{"formula": "rock-salt YAs", "sg": "Fm-3m, #225", "xc": "MS2", "unit cell volume [Å³]": 195.4, "number of atoms in the cell": 8}
{"formula": "MgGa2S4", "sg": "C2/c", "xc": "r2SCAN", "unit cell volume [Å³]": 1769, "number of atoms in the cell": 84, "volume per atom [Å³]": 21.06}
{"formula": "BaTa2Se4", "sg": "Cmm2", "xc": "r²SCAN+rVV10", "unit cell volume [Å³]": 693.3, "number of formula units Z": 4, "volume per atom [Å³]": 24.76}
{"formula": "γ-CsPbI3", "sg": "Pnma, #62", "xc": "HSEsol", "unit cell volume [Å³]": 932.6, "number of atoms in the cell": 20}
{"formula": "LiAlH4", "sg": "P-43m, #215", "xc": "PBEsol", "unit cell volume [Å³]": 64.28, "number of formula units Z": 1}
{"formula": "Zr2SiAs3", "sg": "Pmn2_1, #31", "xc": "r2SCAN", "unit cell volume [Å³]": 223.1, "number of formula units Z": 2}
{"formula": "ZrTiO4", "sg": "P-4m2", "xc": "LDA", "unit cell volume [Å³]": 60.36, "number of atoms in the cell": 6}
{"formula": "CuSeCN", "sg": "R3m", "xc": "r2SCAN", "unit cell volume (hexagonal axes, 12 atoms) [Å³]": 234.5, "volume per atom [Å³]": 19.54}
{"formula": "Ba3SrNb2O9", "sg": "P-3m1, #164", "xc": "PBEsol", "unit cell volume [Å³]": 232.4, "number of formula units Z": 1}
{"formula": "VMoN2", "sg": "P-3m1, #164", "xc": "r2SCAN", "unit cell volume (Z = 1) [Å³]": 37.26, "volume per atom [Å³]": 9.314}
{"formula": "Cs2WBr6", "sg": "Fm-3m, #225", "xc": "PET-OMat-S (machine-learned potential)", "unit cell volume [Å³]": 1366, "number of formula units Z": 4}
{"formula": "Sr3Ca3SeTeS4", "sg": "C2, #5", "xc": "PET-MAD-S 1.6 (machine-learned potential)", "unit cell volume (48 atoms) [Å³]": 1314, "volume per atom [Å³]": 27.38}
{"formula": "HfSi2O6", "sg": "C2, #5", "xc": "PBE+SOC", "unit cell volume (18 atoms) [Å³]": 291.7, "volume per atom [Å³]": 16.21}
{"formula": "YAg2Ga2", "sg": "I4/mmm, #139", "xc": "r2SCAN", "unit cell volume [Å³]": 195.3, "number of atoms in the cell": 10}
{"formula": "Mg2Zn2SiN4", "sg": "Pbca, #61", "xc": "r2SCAN", "unit cell volume (72 atoms) [Å³]": 815.0, "volume per atom [Å³]": 11.32}
{"formula": "Zr2GeWN6", "sg": "R3", "xc": "r2SCAN", "unit cell volume (hexagonal axes, Z = 3) [Å³]": 376.2}
{"formula": "TaCoAg2Al4", "sg": "P4/mmm", "xc": "PBEsol", "unit cell volume (8 atoms) [Å³]": 121.5, "volume per atom [Å³]": 15.19}
{"formula": "Co2Pt2Cu5", "sg": "Imm2, #44", "xc": "PBEsol", "unit cell volume (Z = 2) [Å³]": 217.9}
{"formula": "PbHfH6", "sg": "R-3m, #166", "xc": "r2SCAN", "unit cell volume (hexagonal axes, Z = 3) [Å³]": 216.8, "volume per atom [Å³]": 9.033}
{"formula": "MgIn2GeN4", "sg": "I-4, #82", "xc": "r²SCAN+rVV10", "unit cell volume [Å³]": 214.7, "number of atoms in the cell": 16}
{"formula": "Li8WO6", "sg": "R-3, #148", "xc": "PET-OMAD-S (machine-learned potential)", "unit cell volume (hexagonal axes, Z = 3) [Å³]": 379.9, "volume per atom [Å³]": 8.443}
{"formula": "rock-salt AlN", "xc": "LDA", "unit cell volume [Å³]": 64.76, "number of formula units Z": 4, "volume per atom [Å³]": 8.095}
{"formula": "GeSb2S4", "sg": "R3m, #160", "xc": "rVV10", "unit cell volume (hexagonal axes) [Å³]": 510.1, "number of formula units Z": 3}
{"formula": "Sc6PdAuIn4", "sg": "I4/mmm", "xc": "SG4", "unit cell volume (Z = 2) [Å³]": 495.8, "volume per atom [Å³]": 20.66}
{"formula": "chalcopyrite CuTlTe2", "xc": "PBEsol", "unit cell volume [Å³]": 489.8, "number of formula units Z": 4}
{"formula": "InGaScAlSe6", "sg": "R3, #146", "xc": "WC", "unit cell volume (hexagonal axes, 30 atoms) [Å³]": 690.8}
{"formula": "YPdSn", "sg": "F-43m, #216", "xc": "LDA", "unit cell volume (Z = 4) [Å³]": 273.5, "volume per atom [Å³]": 22.79}
{"formula": "In2GaB3N6", "sg": "Cm, #8", "xc": "PBEsol", "unit cell volume [Å³]": 228.1, "number of formula units Z": 2, "volume per atom [Å³]": 9.506}
{"formula": "BaGeTeO6", "sg": "P312, #149", "xc": "HSE06", "unit cell volume (Z = 1) [Å³]": 131.6}
{"formula": "GeSiO4", "sg": "Pmmm, #47", "xc": "MACE-MPA-0 (machine-learned potential)", "unit cell volume [Å³]": 106.6, "number of formula units Z": 2}
{"formula": "Sr3ZnO", "sg": "Pm-3m, #221", "xc": "LDA", "unit cell volume (Z = 1) [Å³]": 127.4}
{"formula": "BaSr2Ag2", "sg": "Cmmm, #65", "xc": "r2SCAN", "unit cell volume (Z = 2) [Å³]": 385.7}